Computed values

r2SCAN with HSE06 band edges run on Ba3Nb2O2(PO4)4 [P-1], N on O's site, site 2i at 0.05 0.19 0.22, in the growth that favours it most finished: formation energy in the +2 charge state with the Fermi level at the valence band maximum = -0.58 eV, formation energy in the +1 charge state with the Fermi level at the valence band maximum = 0.91 eV, formation energy in the 0 charge state with the Fermi level at the valence band maximum = 2.58 eV, formation energy in the -1 charge state with the Fermi level at the valence band maximum = 4.61 eV
DFT-r2SCAN run on ScHf [P-6m2] finished: electric field gradient V_zz at Sc = 0.15 ×10²¹ V/m², quadrupole asymmetry parameter for scandium = 0.00, magnitude of the Sc quadrupole coupling constant = 0.799 MHz, highest nuclear quadrupole resonance frequency of scandium = 0.171 MHz, electric field gradient V_zz at Hf = 20.4 ×10²¹ V/m², quadrupole asymmetry parameter for hafnium = 0.00
r2SCAN+rVV10 run on CsKSnTe2Se [P-1] finished: ΔH_f = -0.92 eV atom⁻¹
r2SCAN+rVV10 run on amorphous Zr36Hf26Nb23Y15 oxide (remark: a learned potential made the glass) finished: ion-clamped dielectric constant = 4.69, total static dielectric constant = 23.2